DFT results

Crystal, Symmetry, Functional, Result
Sn4Rh3, R-3m, GGA-PBEsol, unit cell volume (hexagonal axes) 415.4 Å³; number of atoms in the cell 21; volume per atom 19.78 Å³
trirutile V2WO6, -, GGA-PBEsol, cell volume (18 atoms) 184.3 Å³
Ga2Mo4Ti, Pm, r²SCAN, unit cell volume 1060 Å³; number of atoms in the cell 70
Pd3Ni3Ge2Si, P-62m, r²SCAN, unit-cell volume (Z = 1) 117.5 Å³; volume per atom 13.05 Å³
EuCuTeF, P4/nmm, HSE, conventional cell volume 166.7 Å³; number of atoms in the cell 8
Ir2HfSc2, P-3m1, r²SCAN, volume of the unit cell (5 atoms) 98.51 Å³
In4B2N4AsP, Cm, r²SCAN, conventional cell volume 349.3 Å³; number of formula units Z 2
AuAgSr2O4, C2/m, GGA-PBEsol, unit-cell volume 245.1 Å³; number of formula units Z 2
GePb6C6Sn, R3m, r²SCAN, conventional cell volume (hexagonal axes) 850.4 Å³; number of formula units Z 3; volume per atom 20.25 Å³
Ba4Te3S, Pm-3m, HSE, conventional cell volume 330.2 Å³; number of formula units Z 1
MnBaS2, Pnma, r²SCAN, unit cell volume 406.4 Å³; number of formula units Z 4
InGa5P4As2, P1, r²SCAN, volume of the conventional unit cell (Z = 1) 262.9 Å³
GaScMgO4, Imma, r²SCAN, unit cell volume (28 atoms) 304.9 Å³
NbTa2Ti3Ge4, Amm2, GGA-PBEsol, conventional cell volume (Z = 2) 317.5 Å³; volume per atom 15.88 Å³
Ga3In2N5, C2, GGA-PBEsol, conventional cell volume (20 atoms) 257.4 Å³
Ti2LaKO6, Amm2, GGA-PBEsol, unit-cell volume 235.8 Å³; number of atoms in the cell 20